First-principles data

## NaLi2MoO4 (P-42c)
HSE06 results
net magnetic moment: 0.12 μB/atom

## Ba3P3O10Cl (Pca2_1, orthorhombic)
r2SCANh results
theoretical band gap: 6.89 eV

## tetragonal WMgSr2O6, point defect V_Sr
r2SCAN with HSE06 band edges results
remark: further charges may be stable
zero phonon line (electron capture at charge -1): 3.34 eV
relaxation energy (electron capture at charge -1): 1.36 eV
mean phonon energy (electron capture at charge -1): 50 meV
lower bound on the Huang Rhys factor (electron capture at charge -1): 27.3
classical barrier to nonradiative capture (electron capture at charge -1): 0.73 eV
emission peak if radiative (electron capture at charge -1): 1.98 eV

## ZnI2 (P-3m1, trigonal), at the lattice parameters of ZnAt2
HSE06+BSE results
binding energy of the lowest direct exciton: 0.593 eV
refractive index at 589 nm with excitons: 2.510

## Nb2NiS6 (C2/m, monoclinic), freestanding sheet, 2-layer slab
r2SCAN+rVV10 results
cleavage energy: 0.37 J/m2

## Pr3Si2S8Br (C2/c, monoclinic)
r²SCAN results
elastic constant (C44): 31.7 GPa
elastic constant (C55): 14.3 GPa
elastic constant (C66): 21.9 GPa
elastic constant (C15): 1.9 GPa
elastic constant (C25): -7.3 GPa
elastic constant (C35): -14.9 GPa

## AuNi2Pt3 (P4/mmm, tetragonal)
r²SCAN results
net magnetic moment: 0.48 μB/atom

## IrCrVSi (F-43m, cubic)
r²SCAN results
reflectance (450 nm): 62 %
reflectance (550 nm): 61 %
reflectance (633 nm): 63 %
reflectance (650 nm): 62 %

## K3DySc2Te6 (C2/m)
r2SCAN+rVV10 results
electron density of states mass: 1.7 m_e
effective density of conduction states at 300 K: 5.8e+19 per cm³
distance to the next conduction band: 0.11 eV
hole mass: 0.46 m_e
hole density of states mass: 0.91 m_e
effective density of valence states at 300 K: 2.2e+19 per cm³

## Ca2YNpN4 (P2/m)
r²SCAN results
mean Bader charge (Ca): 1.45 e
mean Bader charge (Y): 1.99 e
mean Bader charge (Np): 2.17 e
mean Bader charge (N): -1.77 e

## Sn6AuSe3S2 (C2/m, monoclinic)
r2SCAN+rVV10 results
width of hyperbolic range: 0.00 eV
mean interband ε2 from 800 to 2500 nm: 40

## Sc2Se3 (Fddd, orthorhombic), -1.5% [001] uniaxial strain
r²SCAN results
remark: doubtful
mean electron effective mass: 0.44 m_e

## Pu3YK4O12 (P-1, triclinic)
r2SCAN+U results
mean Bader basin volume (K): 18.2 Å³
mean Bader basin volume (Y): 12.6 Å³
mean Bader basin volume (Pu): 14.0 Å³
mean Bader basin volume (O): 15.1 Å³

## InCu5Gd (R-3m, rhombohedral)
r²SCAN results
density: 9.11 g/cm³
energy above competing phases: 11 meV/atom
cohesive energy: 3.92 eV/atom
states at Fermi level: 0.46 per eV per atom

## TiNbIr2 (P4/mmm)
PBEsol+DMFT at 600 K with a fixed double counting, paramagnetic results
paramagnet's gap by DMFT: 0.0 eV
mass enhancement by DMFT: 1.10
electronic heat capacity coefficient γ by DMFT, per formula unit: 3.7 mJ/(mol K²)
largest instantaneous local moment along one axis by DMFT: 1.71 μB
paramagnet's largest lasting local moment along one axis by DMFT: 0.00 μB

## YbSrH2Cl2 (P4mm, tetragonal)
r2SCAN shifted to the HSE06 gap results
theoretical onset above band gap: 0.05 eV
onset of direct absorption at 10 per μm: 3.64 eV
direct absorption at 589 nm: 0.00 per μm
efficiency of an ideal solar cell 0.5 μm thick by direct absorption: 8.5 %

## Ba2ZnMoO6 (Fm-3m), Li on Zn's site, in the growth that favours it most
r2SCAN with HSE06 band edges results
formation energy with Fermi level in mid gap: -0.09 eV

## LiMg2Bi2 (C2/m)
r2SCAN+rVV10 results
bulk modulus: 29 GPa

## C32H30Cu2N6O6 (P-1)
r2SCAN+rVV10 results
bulk modulus: 14 GPa

## In3Ce (Pm-3m, cubic)
RPBE results
remark: in its own antiferromagnetic order
net magnetic moment: 0.00 μB/atom

## L10 NiFe (P4/mmm, tetragonal), pair of Fe_Ni and Ni_Fe antisite defects, charge: 0
r²SCAN results
energy to exchange two nearby atoms: 0.51 eV

## C2Cl4F2 (Pnma, orthorhombic), element: C, site: C2
the Bethe-Salpeter equation for an X-ray absorption spectrum (on r2SCAN's bands) results
remark: at one of C's 2 sites
cross-section at the first peak of the C K edge by the Bethe-Salpeter equation: 6.30 Mb

## VCr3GaSe8 (R3m, rhombohedral)
r²SCAN results
nearest neighbours (Ga–Se): 2.42 Å
nearest neighbours (V–Se): 2.43 Å
nearest neighbours (Cr–Se): 2.48 Å

## Pd9MnCr2 (P4/mmm, tetragonal)
r²SCAN results
remark: metallic, and in good metals electrons carry most of the heat
bulk over shear modulus: 2.97
longitudinal sound speed: 4.82 km/s
transverse sound speed: 2.33 km/s
mean sound speed: 2.61 km/s
Debye temperature: 317 K
minimum lattice thermal conductivity: 0.88 W/(m K)